Simulation summary

When a neutral missing Re atom (v_{Re}) in ReHo3B7 (Cmcm) (μ_Re at the Re-rich limit) is calculated with r2SCAN, the formation energy before geometry optimization is 4.64 eV and the change in total magnetic moment excluding 4f moments is 0.9 μ_B.
We ran r2SCAN on a neutral Nb vacancy in Nb2CAs MAX phase (P63/mmc) (Nb-rich) and found that its formation energy before geometry optimization is 3.50 eV and its variation of the total magnetic moment is 0.0 μ_B.
When a neutral missing In atom (v_{In}) in shandite-type In2Ni3Se2 (Wyckoff 3a, (x, y, z) = (0, 0, 0), In-rich chemical potentials) is calculated with r2SCAN, the formation energy before geometry optimization is 1.71 eV.
We ran r²SCAN+rVV10 on a neutral missing Pb atom (v_{Pb}) in rock-salt lead monotelluride (μ_Pb at the Pb-rich limit) and found that its formation energy before geometry optimization is 2.29 eV and its variation of the total magnetic moment is 0.0 μ_B.
When a neutral V vacancy in AlV3O9 (C2/c) (site 4e at 0 0.49 0.25, V-rich) is calculated with r2SCAN, the formation energy before geometry optimization is 16.52 eV and the variation of the total magnetic moment is 1 μ_B.
When a neutral missing Mg atom (v_{Mg}) in orthoenstatite magnesium metasilicate (Mg-rich growth conditions, 8c site at fractional coordinates (0.14, 0.12, 0.51)) is calculated with r2SCAN, the formation energy before geometry optimization is 10.54 eV and the variation of the total magnetic moment is 2 μ_B.
We ran r2SCAN on a neutral missing La atom (v_{La}) in Ag5LaLi4 (P4/mmm) (μ_La at the La-rich limit) (remark: Another defect let the crystal relax to a form that is 5 meV per atom lower, so the crystal may be unstable, though in a metal so small a gain may come from the sampling of k-points) and found that its formation energy before geometry optimization is 1.40 eV.
When a neutral missing Zn atom (v_{Zn}) in Zn6Mo (Fm-3m) (μ_Zn at the Zn-rich limit) is calculated with r2SCAN, the formation energy before geometry optimization is 2.03 eV.
We ran r2SCAN on a neutral missing Al atom (v_{Al}) in AlZn2CuS4 (I-42m) (μ_Al at the Al-rich limit) and found that its formation energy before geometry optimization is 5.87 eV.
We ran r2SCAN on a neutral missing O atom (Va_{O}) in brannerite-type copper(II) metavanadate (C2/m) (Wyckoff position 4i (0.35, 0, 0.89), O-rich limit) and found that its formation energy before geometry optimization is 4.06 eV.
When a neutral missing Ba atom (v_{Ba}) in BaGe2P2 (P4_2mc) (Wyckoff 2a, (x, y, z) = (0, 0, 0), Ba-rich chemical potentials) is calculated with r2SCAN, the formation energy before geometry optimization is 4.58 eV and the variation of the total magnetic moment is 0.0 μ_B.
We ran r2SCAN on a neutral missing P atom (v_{P}) in AlSiP3 (Pnma) (8d site (0.11, 0.06, 0.61), P-rich conditions) and found that its formation energy before geometry optimization is 3.12 eV and its variation of the total magnetic moment is 1 μ_B.
We ran r2SCAN on a neutral missing O atom (v_{O}) in CaAl9ZrO18B (P6_3/m) (6h site at (0.55, 0.4, 0.25), O-rich conditions) and found that its formation energy before geometry optimization is 7.23 eV and its variation of the total magnetic moment is 0.0 μ_B.
When a neutral missing Ga atom (v_{Ga}) in Al4Ga3CuBa2 (P-4m2) (Wyck. 1b, frac. coords. 0.5 0.5 0, Ga-rich environment) is calculated with r2SCAN, the formation energy before geometry optimization is 1.83 eV and the variation of the total magnetic moment is 0.0 μ_B.
When a neutral missing O atom (v_{O}) in barium digermanate (Cmce) (8f site at (0, -0.01, 0.24), O-rich conditions) is calculated with r2SCAN, the formation energy before geometry optimization is 4.04 eV and the variation of the total magnetic moment is 0.0 μ_B.
We ran r2SCAN on a neutral Ti vacancy in TiGeSi (C2/c) (Ti-rich) and found that its formation energy before geometry optimization is 3.92 eV and its variation of the total magnetic moment is 0.0 μ_B.
We ran r2SCAN on a neutral missing O atom (v_{O}) in silver(II) fluorosulfate (P2_1/c) (Wyckoff position 4e at (0.15, 0.12, 0.91), O-rich limit) and found that its formation energy before geometry optimization is 2.46 eV and its variation of the total magnetic moment is -2 μ_B.
When a neutral missing Au atom (v_{Au}) in In2Au2Sr (Pnma) (Au-rich growth conditions, 4c site at fractional coordinates (0.41, 0.25, 0.48)) is calculated with r2SCAN, the formation energy before geometry optimization is 1.24 eV.
We ran r2SCAN on a neutral missing O atom (v_{O}) in TiHf7O16 (P1) (Wyckoff 1a, (x, y, z) = (0.59, 0.86, 0.24), O-rich chemical potentials) and found that its formation energy before geometry optimization is 6.24 eV and its variation of the total magnetic moment is 0.0 μ_B.
When a neutral missing O atom (v_{O}) in InTeO3F (P2_1/c) (Wyckoff position 4e at (0.27, 0.57, 0.36), O-rich limit) is calculated with r²SCAN+rVV10, the formation energy before geometry optimization is 4.10 eV and the variation of the total magnetic moment is 0.0 μ_B.
We ran r2SCAN on a neutral missing S atom (v_{S}) in CdCu2GeSeS3 (Cm) (Wyckoff 2a, (x, y, z) = (0.89, 0, 0.75), S-rich chemical potentials) and found that its formation energy before geometry optimization is 3.20 eV and its variation of the total magnetic moment is 0.0 μ_B.
When a neutral missing Ti atom (v_{Ti}) in Ti7Ga2O6 (C2/m) (Wyckoff position 4i (0.34, 0, 0.04), Ti-rich limit) is calculated with r2SCAN, the formation energy before geometry optimization is 3.62 eV and the variation of the total magnetic moment is 0.0 μ_B.
We ran r2SCAN on a neutral Cu vacancy in CuNbO3 (P21/c) (Cu-rich) and found that its formation energy before geometry optimization is 0.22 eV and its variation of the total magnetic moment is 1 μ_B.
We ran r2SCAN on a neutral missing O atom (v_{O}) in Ir2CuO6 (P4_2/mnm) (Wyckoff 4f, x = 0.31, y = 0.31, z = 0, oxygen-rich growth conditions) and found that its formation energy before geometry optimization is 3.14 eV and its variation of the total magnetic moment is 0.0 μ_B.
When a neutral missing O atom (v_{O}) in monoclinic calcium pyroniobate (Wyckoff 2a, (x, y, z) = (0.37, 0.73, 0.11), O-rich chemical potentials) is calculated with r2SCAN, the formation energy before geometry optimization is 6.60 eV and the variation of the total magnetic moment is 0.0 μ_B.
We ran r2SCAN on a neutral Al vacancy in FeAl (P4/mmm) (Al-rich) and found that its formation energy before geometry optimization is 2.75 eV and its variation of the total magnetic moment is 0.0 μ_B.
We ran r2SCAN on a neutral missing Ta atom (Va_{Ta}) in V3Ta2Si (P6_3/mmc) (μ_Ta at the Ta-rich limit) and found that its formation energy before geometry optimization is 4.82 eV.
We ran r2SCAN on a neutral missing Ba atom (v_{Ba}) in Ir6Ba7O19 (C2/m) (Wyckoff position 4i (0.07, 0, 0.66), Ba-rich limit) and found that its formation energy before geometry optimization is 7.23 eV and its variation of the total magnetic moment is 0.0 μ_B.
When a neutral missing Ti atom (v_{Ti}) in Heusler SnTiPd2 (Fm-3m) (μ_Ti at the Ti-rich limit) is calculated with r2SCAN (remark: Another defect let the crystal relax to a form that is 5 meV per atom lower, so the crystal may be unstable, though in a metal so small a gain may come from the sampling of k-points), the formation energy before geometry optimization is 1.47 eV and the variation of the total magnetic moment is 0.0 μ_B.
When a neutral S vacancy in V6CS2 (C2/m) (S-rich) is calculated with r2SCAN, the formation energy before geometry optimization is 3.22 eV and the variation of the total magnetic moment is 0.0 μ_B.
We ran r²SCAN+U on a neutral missing Te atom (Va_{Te}) in V2MnTeO7 (P-1) (μ_Te at the Te-rich limit) and found that its formation energy before geometry optimization is 6.64 eV and its variation of the total magnetic moment is -4 μ_B.
We ran r2SCAN on a neutral S vacancy in Hf2S (P63/mmc) (S-rich) and found that its formation energy before geometry optimization is 4.74 eV.